DFT results

r²SCAN+U predicts that triclinic UV3O10 (space group P-1) has an electron effective mass of 5.20 electron masses.
SCAN+rVV10 gives rhombohedral Pb2SBr2 (space group R-3m) an electron effective mass of 0.31 electron masses.
DFT-r2SCAN predicts that orthorhombic SrCd3O4 (space group Cmmm) has an electron effective mass of 0.19 electron masses.
r²SCAN+rVV10 gives monoclinic Rb4CuAgAs2 (space group C2/m) an electron effective mass of 0.43 electron masses.